First-principles data

nickel hafnium fluoride NiHfF6 in R-3, No. 148 by r2SCAN+U => heat capacity at constant volume (50 K) 36.8 J/(mol K), heat capacity at constant volume (100 K) 88.0 J/(mol K), heat capacity at constant volume (200 K) 143.2 J/(mol K), heat capacity at constant volume (298 K) 167.2 J/(mol K), heat capacity at constant volume (600 K) 190.4 J/(mol K), heat capacity at constant volume (1000 K) 196.0 J/(mol K)
In2Ga4Sn in Cmmm by DFT-r2SCAN => E above hull 131 meV per atom, crystal binding energy relative to isolated atoms 2.64 eV/atom, electronic DOS g(E_F) 0.41 per eV per atom, bare linear specific-heat coefficient γ_b 6.79 mJ/(mol K²), theoretical density 6.77 g/cm3, energy of formation including the spin-orbit interaction 0.133 eV/atom
Lu6Ge4O17 in P2/c by DFT-r2SCAN => phonon contribution to the entropy (T = 50 K) 46 J/(mol K), phonon contribution to the entropy (T = 100 K) 159 J/(mol K), phonon contribution to the entropy (T = 200 K) 381 J/(mol K), phonon contribution to the entropy (T = 298 K) 567 J/(mol K), phonon contribution to the entropy (T = 600 K) 967 J/(mol K), phonon contribution to the entropy (T = 1000 K) 1291 J/(mol K)
Cr-Ni-Ru compound Cr2Ni6Ru in C2/m, No. 12 by DFT-r2SCAN => E above hull 53 meV per atom, crystal binding energy relative to isolated atoms 4.52 eV/atom, electronic DOS g(E_F) 1.06 per eV per atom, bare linear specific-heat coefficient γ_b 22.50 mJ/(mol K²), theoretical density 9.04 g/cm3
yttrium carbide Y4C7 in P21/c, No. 14 by DFT-r2SCAN => E above hull 0.0 meV per atom, crystal binding energy relative to isolated atoms 6.79 eV/atom, electronic DOS g(E_F) 0.005 per eV per atom, bare linear specific-heat coefficient γ_b 0.13 mJ/(mol K²), theoretical density 4.58 g/cm3
gallium titanium nitride Ga2Ti5N3 in R-3m, No. 166 by DFT-r2SCAN => E above hull 13 meV per atom, crystal binding energy relative to isolated atoms 5.79 eV/atom, electronic DOS g(E_F) 0.56 per eV per atom, bare linear specific-heat coefficient γ_b 13.3 mJ/(mol K²), theoretical density 5.72 g/cm3
Mg-Ta-Pd compound MgTaPd6 in P4/mmm, No. 123 by DFT-r2SCAN => E above hull 8 meV per atom, crystal binding energy relative to isolated atoms 4.83 eV/atom, electronic DOS g(E_F) 0.36 per eV per atom, bare linear specific-heat coefficient γ_b 6.80 mJ/(mol K²), theoretical density 11.53 g/cm3, energy of formation including the spin-orbit interaction -0.547 eV/atom
yttrium monoxide (YO) in R-3m, No. 166 by DFT-r2SCAN => heat capacity at constant volume (50 K) 8.0 J/(mol K), heat capacity at constant volume (100 K) 21.0 J/(mol K), heat capacity at constant volume (200 K) 36.2 J/(mol K), heat capacity at constant volume (298 K) 42.6 J/(mol K), heat capacity at constant volume (600 K) 47.8 J/(mol K), heat capacity at constant volume (1000 K) 49.2 J/(mol K)
Cr3FeIr12 in P4/mmm by DFT-r2SCAN => E above hull 13 meV per atom, crystal binding energy relative to isolated atoms 6.49 eV/atom, electronic DOS g(E_F) 0.81 per eV per atom, bare linear specific-heat coefficient γ_b 30.4 mJ/(mol K²), theoretical density 18.95 g/cm3, energy of formation including the spin-orbit interaction -0.206 eV/atom
TaHSe in P-3m1, No. 164 by r2SCAN+rVV10 => E above hull 36 meV per atom, crystal binding energy relative to isolated atoms 5.07 eV/atom, electronic DOS g(E_F) 0.15 per eV per atom, bare linear specific-heat coefficient γ_b 1.08 mJ/(mol K²), theoretical density 9.87 g/cm3, energy of formation including the spin-orbit interaction -0.610 eV/atom
yttrium copper silicide YCuSi in P63/mmc, No. 194 by DFT-r2SCAN => heat capacity at constant volume (50 K) 18.6 J/(mol K), heat capacity at constant volume (100 K) 44.1 J/(mol K), heat capacity at constant volume (200 K) 63.3 J/(mol K), heat capacity at constant volume (298 K) 69.0 J/(mol K), heat capacity at constant volume (600 K) 73.2 J/(mol K), heat capacity at constant volume (1000 K) 74.4 J/(mol K)
scandium nickel platinum antimonide Sc4NiPt3Sb4 in P-43m, No. 215 by DFT-r2SCAN => linear CTE α_avg (300 K) 9.016 10⁻⁶/K, Grüneisen γ(300 K) 1.735, C_p at 300 K 286.3 J/(mol K), entropy at 298.15 K 403.1 J/(mol K)